* Ti3MnFe2 (space group P4/mmm), Mg substituting for Mn, 1 in 4: r2SCAN+rVV10 (remark: doubtful) N(E) within ~0.4 eV of E_F 0.831 states/eV per atom, spin polarization ratio near the Fermi energy -27.08 %, total spin magnetic moment of the cell 7.496 μ_B, maximum atom-resolved spin moment 3.191 μ_B
* TlZnScCl6 (space group P-31c): r2SCAN+rVV10 EFG V_zz (Tl) -5.32 ×10²¹ V/m², quadrupole asymmetry parameter for thallium 0.00, EFG V_zz (Zn) -0.26 ×10²¹ V/m², quadrupole asymmetry parameter for zinc 0.00, modulus of the zinc nuclear quadrupole coupling e²Qq/h 0.780 MHz, highest ν_NQR(Zn) 0.234 MHz
* TlF3 (space group Pnma, no. 62): DFT-HSE06 optical permittivity ε_opt 3.11, refr. index 1.76, refractive index anisotropy (Δn) 0.074, below-gap reflectance 0.076, electronic dipole polarizability 4.94 Å³ per formula unit
* HgZn3Se4 (space group Pmn21), at 300 K: r2SCAN+rVV10 phononic part of the thermal conductivity 2.6 W/(m K), isotope-pure lattice thermal conductivity (LTC) 2.6 W/(m K), phonon thermal conductivity for a grain size of 100 nm 1.5 W/(m K), thermal diffusivity of the lattice 1.6 mm²/s, C_V/V 1.65 MJ/(m³ K), anharmonic phonon line width in % of frequency (heat-capacity-weighted average) 2.4
* (11-20) MoWSi2C4 surface (space group P3m1, no. 156), 6.2 Å film: DFT-PBEsol γ_surf 2.3 J/m2
* SnMg2GeP4 (space group I-4, no. 82), Mg-on-Sn antisite: r2SCAN with HSE06 band edges number of unpaired electrons (q = -1) 1, number of unpaired electrons (q = -2) 0.00
* CuNi14Si (space group Amm2, no. 38): DFT-r2SCAN mean Bader charge on nickel atoms -0.03 e, mean Bader charge on copper atoms 0.01 e, mean Bader charge on silicon atoms 0.35 e
* Nb4Li3NaO12 (space group Im-3m, no. 229): DFT-r2SCAN enthalpy of formation -2.7 eV per atom
* L10 PdMn, +0.5% biaxial strain in the (001) plane: DFT-HSE06 net magnetization 0.0 μ_B/atom
* Cr2CaB6 (space group Immm, no. 71): DFT-r2SCAN shear modulus 170 GPa, elastic modulus 391 GPa, Poisson ratio 0.15, crystallographic density D_x 4.16 g/cm3, bulk modulus under hydrostatic loading 184 GPa, universal anisotropy factor A_U 0.28
* PrBi2O4Br (space group P4/mmm): DFT-r2SCAN oxygen 2p occupation number per atom 4.9, centroid of the occupied O 2p PDOS (E_VBM = 0) -2.11 eV, bromine 4p occupation number per atom 5.6, centroid of the occupied Br 4p PDOS (E_VBM = 0) -1.49 eV
* Ga3BiN4 (space group Pmm2, no. 25): PET-OMat-S (machine-learned potential) atomic volume 14 Å³ per atom
* P4O9 (space group Pnma): r2SCAN+rVV10 compression modulus 38 GPa
* CoSe (space group P-3m1, no. 164): r2SCAN+rVV10 crystallographic density D_x 5.54 g/cm3, E_coh 4.05 eV per atom [expt.: CoSe (NiAs type, P63/mmc): density = 7.65 g/cm³; CoSe (P63/mmc): cohesive energy = 721 kJ/mol (heats of formation)]
* Tc3K2S6 (space group C2/c, no. 15): DFT-r2SCAN Pugh's ratio B/G 1.82, v_l 4.12 km/s, transverse acoustic velocity 2.32 km/s, average sound velocity 2.58 km/s, Debye temp. 275 K, minimum lattice thermal conductivity 0.62 W/(m K)
* ordered SrSe0.25S0.75 (space group C2/m, no. 12), Sr vacancy, site 4i at 0.37 0 0.13, in the growth that favours it most: r2SCAN+rVV10 with HSE06 band edges formation energy in the -2 charge state with the Fermi level at the valence band maximum 4.64 eV